Calculated properties

compound & symmetry & theory & volume of the conventional unit cell [Å³] & number of atoms in the cell \\
\hline
tetragonal ZnCa2Sr2 & I4/mmm & DFT-r2SCAN & 398.4 & 10 \\
trigonal In3Y2N5 & P31m & DFT-r2SCAN & 1100 & 70 \\